Computed values

| Crystal | Space group | Functional | Result |
|---|---|---|---|
| Nb6RhGa | Pm-3 | r2SCAN meta-GGA | E_hull 17 meV atom⁻¹; cohesive energy 6.15 eV/atom; D(EF) 1.08 per eV per atom; unrenormalized Sommerfeld coefficient γ0 20.32 mJ/(mol K²); mass density 8.86 g/cc |
| RhTiSbO6 | P42nm | r2SCAN, quasi-harmonic to first order, at constant pressure, with the electrons' part, if any | constant-pressure heat capacity Cp at room temperature computed with the r2SCAN functional 162.9 J/(mol K) |